DFT results

compound; space group; system; method; remark; result
Ti₅Si₂P₂(110); Cmce; top layer Si, then Ti; r²SCAN; -; work function 3.95 eV
Zr-Cu compound Zr₂Cu; I4/mcm; -; r²SCAN; -; "electrons per atom (filled shells, Zr 4d) 3.2; band centre from the Fermi level (filled shells, Zr 4d) -1.38 eV; electrons per atom (filled shells, Cu 3d) 9.6; band centre from the Fermi level (filled shells, Cu 3d) -3.61 eV"
cesium copper cadmium sulfide (CsCuCdS₂); Cmme; -; r2SCAN+rVV10; -; calculated band gap 2.42 eV
Nb₂RuBa₂KO₉(101̄3); P6₃/mmc; -; r²SCAN; perhaps lowered by a distortion; surface energy 1.17 J/m²
barium zinc arsenide (Ba₃Zn₂As₄); C2/m; (112̄) facet, top layer Zn, then As; r2SCAN+rVV10; -; surface energy 0.66 J/m²
Ni₂Al₂O₉As₂; P1̄; -; r2SCAN+U; -; formation energy -1.99 eV per atom
Ca-Mg-Ag compound CaMg₈Ag₄; I4/mmm; (101) facet; r²SCAN; -; surface energy 0.88 J/m²
V₂SiSe₄; Pnma; -; r²SCAN; -; "shear modulus 35 GPa; Young's modulus 88 GPa"
Ba-Pd-Ag compound Ba₂PdAg₃; Fmmm; -; r²SCAN; -; "permittivity at 633 nm (ε1) -2.1; permittivity at 633 nm (ε2) 12"
NaLiAs2S4; P1; -; r²SCAN; -; "elastic constant (C45) -0.5 GPa; elastic constant (C46) -0.2 GPa; elastic constant (C56) 0.4 GPa"
LaIrSn5; P4/mmm; -; r²SCAN; -; mean interband ε2 from 800 to 2500 nm 43
zinc titanium oxide (Zn₂Ti₂O₅); C2/m; -; r2SCAN+U; -; "density 4.20 g/cm³; energy above competing phases 100 meV/atom"
silver gallium aluminum telluride (Ag₂GaAlTe₄); I4̄; Al_Ga, Δμ at the growth limit of lowest defect ΔHf; r2SCAN+rVV10 with HSE06 band edges; -; formation energy with Fermi level in mid gap 0.00 eV
Mn-Fe-Al compound MnFeAl₂; P4/mmm; -; PBEsol+DMFT at 600 K with a fixed double counting; -; "magnetic ions' share of the states at the poorer edge of the gap by DMFT, taken as 0 if there is no gap or a wide band sets it 0.00 %; mean lasting moment of the Mn atoms by DMFT 2.63 μB"
Ag3BiSe3; R3c; -; r2SCAN+rVV10; -; "electron mass (in the ab plane) 0.37 m_e; electron mass (along c) 0.49 m_e"
vanadium sulfide (VS₂); P6̄2c; -; r2SCAN+rVV10; -; "barrier to sliding 0.17 meV/Å²; barrier to sliding, at the harder gap if there are two 0.17 meV/Å²"
InNa₂SbSe₄; P2/m; -; HSE; -; calculated band gap 0.90 eV
Ca-Pb compound CaPb₃; Pm3̄m; -; r²SCAN; doubtful; density of states within about 0.4 eV of the Fermi level 0.478 states/eV per atom
indium aluminum phosphide (InAl₂P₃); Cc; O_P, 4a position with (x, y, z) = (0.14, 0.09, 0.39); r2SCAN with HSE06 band edges; further charges may be stable; "zero phonon line (hole capture at charge -1) 1.24 eV; relaxation energy (hole capture at charge -1) 0.45 eV; mean phonon energy (hole capture at charge -1) 24 meV; lower bound on the Huang Rhys factor (hole capture at charge -1) 18.6; classical barrier to nonradiative capture (hole capture at charge -1) 0.35 eV; emission peak if radiative (hole capture at charge -1) 0.80 eV"
Sr-Pd-In-Ga compound SrPd₂InGa₂; P3̄m1; -; r²SCAN; -; "electrons per atom (filled shells, Pd 4d) 9.3; band centre from the Fermi level (filled shells, Pd 4d) -3.37 eV; electrons per atom (filled shells, In 5s) 1.0; band centre from the Fermi level (filled shells, In 5s) -6.46 eV; electrons per atom (filled shells, In 5p) 2.0; band centre from the Fermi level (filled shells, In 5p) -4.16 eV"
mercury lead chloride (HgPbCl₆); R3̄; keeping the HgSnCl₆ lattice; GGA-PBEsol; doubtful; "mean electronic relative permittivity 6.535; long-wavelength refractive index (mean over directions) 2.556"
gallium nitride (GaN); -; Mg_Ga–Li_Ga complex; HSE; -; "transition level above valence band (-1/-2) 1.00 eV; transition level below conduction band (-1/-2) 2.20 eV; transition level above valence band (-2/-3) 1.97 eV; transition level below conduction band (-2/-3) 1.22 eV"
BiCu₂LaO₂Te₂; Cmm2; Cmm2 ordered phase; SevenNet-0 (machine-learned potential); -; "highest zone-centre vibration of the computed cell 405.5 cm⁻¹; energy relative to the P4mm order -2.810 meV/atom"
Ti-Pd-Ag compound Ti₂Pd₃Ag; P4/mmm; -; r²SCAN; -; formation energy -0.43 eV per atom
barium indium selenide (BaIn₂Se₄); Cccm; -; r2SCAN+rVV10; -; "elastic constant (C11) 80.4 GPa; elastic constant (C12) 18.0 GPa; elastic constant (C13) 17.0 GPa; elastic constant (C22) 46.3 GPa; elastic constant (C23) 17.6 GPa; elastic constant (C33) 48.0 GPa"
Sr2ScInS5; Cmc21; -; r²SCAN; -; "energy above hull 22 meV/atom; cohesive energy 4.68 eV/atom; density 3.85 g/cm³"
ZrIr₃/SiGe(110) Schottky junction; -; -; r2SCAN with HSE06 band edges; this method failed its lab check; "electron barrier 0.60 eV; hole barrier 0.44 eV"
RuRh2Pt; I-4m2; -; r²SCAN; -; field gradient's asymmetry (Ru) 0.00
rhombohedral NaN₃(011̄2)/rhombohedral La₄Ti₃O₁₂(101̄4); -; -; r2SCAN+rVV10; -; "work of separation 0.61 J/m²; shortest distance across 2.17 Å; interface dipole -0.83 eV"
Y3ScO6; Ia-3; -; r²SCAN; -; "mean linear thermal expansion (100 K) 2.4 ppm/K; mean linear thermal expansion (200 K) 5.8 ppm/K; mean linear thermal expansion (300 K) 7.3 ppm/K; mean linear thermal expansion (400 K) 8.0 ppm/K; mean linear thermal expansion (500 K) 8.4 ppm/K; mean linear thermal expansion (700 K) 8.8 ppm/K"
V-Rh-Sn compound V₆RhSn; Pm3̄; tin-119 Mössbauer spectra; r²SCAN; -; "isomer shift against CaSnO3 or SnO2 (Sn) 1.50 mm/s; quadrupole splitting (Sn) -0.03 mm/s; field gradient Vzz (Sn) 0.32 ×10²¹ V/m²; field gradient's asymmetry (Sn) 0.00"
Pd-Au-Sn compound PdAu₃Sn₄; P2/c; -; r²SCAN; -; "field gradient Vzz (Pd) 3.82 ×10²¹ V/m²; field gradient's asymmetry (Pd) 0.69; quadrupole coupling size (Pd) 60.9 MHz; highest NQR line (Pd) 17.0 MHz"